Simulation summary

formula, symmetry, method, result
Sc4GeTe3, Pm-3m, DFT-r2SCAN, conventional cell volume (8 atoms) 195.2 Å³
ZnRe2N4, P63/mmc, DFT-r2SCAN, conventional cell volume 314.7 Å³; number of atoms in the cell 28; volume per atom 11.24 Å³
Sr3Y2P4, C2/m, DFT-r2SCAN, conventional cell volume (Z = 16) 3982 Å³
TiV2TaSi4, Pmm2, DFT-PBEsol, conventional cell volume (Z = 1) 112.1 Å³
In3Al2Sb2As3, Imm2, DFT-r2SCAN, conventional cell volume 572.1 Å³; number of formula units Z 2
ZrCuInAl, Pmmm, DFT (LDA), conventional cell volume (4 atoms) 67.85 Å³
orthorhombic LaLuO3, -, BLYP, conventional cell volume 308.6 Å³; number of formula units Z 4; volume per atom 15.43 Å³
AuCoSn8, C222, PET-OMat-S (machine-learned potential), conventional cell volume 490.0 Å³; number of formula units Z 2; volume per atom 24.50 Å³
HfNi2P2, I4/mmm, DFT-HSE06, conventional cell volume (10 atoms) 126.4 Å³; volume per atom 12.64 Å³
Ti4PAsBiSb, P2/m, DFT-r2SCAN, conventional cell volume (8 atoms) 153.8 Å³
Ba3Si2As4, C2/c, r2SCAN+rVV10, conventional cell volume (Z = 4) 1088 Å³
Li2CAs2, I4/mmm, WC, conventional cell volume (10 atoms) 267.8 Å³
CaPt3B, P-6m2, DFT-r2SCAN, conventional cell volume 77.35 Å³; number of atoms in the cell 5; volume per atom 15.47 Å³
CsLiTeBr6, P312, DFT-PBEsol, conventional cell volume 341.5 Å³; number of atoms in the cell 9
LaZn5, P6/mmm, r2SCAN+rVV10, conventional cell volume 105.5 Å³; number of formula units Z 1
Mo6SiGe, Pm-3, DFT-r2SCAN, conventional cell volume 118.8 Å³; number of atoms in the cell 8; volume per atom 14.85 Å³
Tl2CuPdCl6, I4/mmm, DFT-r2SCAN, conventional cell volume (Z = 2) 466.4 Å³; volume per atom 23.32 Å³
Sn2ScTaO6, P4/mmm, PET-OMat-S (machine-learned potential), conventional cell volume 135.8 Å³; number of atoms in the cell 10
TiP-type HfP, P63/mmc, DFT-r2SCAN, conventional cell volume 143.7 Å³; number of atoms in the cell 8
HfZrMoPd, P4mm, DFT-r2SCAN, conventional cell volume (Z = 1) 73.16 Å³; volume per atom 18.29 Å³
SbB5P6, Amm2, GFN1-xTB (tight binding), conventional cell volume 409.3 Å³; number of atoms in the cell 24
PtCu4, I4/m, MS-B86bl, conventional cell volume (10 atoms) 122.2 Å³
Cd3ZnS2Te2, Pmm2, optB88-vdW, conventional cell volume (8 atoms) 234.0 Å³
Ti2SiO5, I41/amd, DFT-r2SCAN, conventional cell volume (Z = 4) 372.2 Å³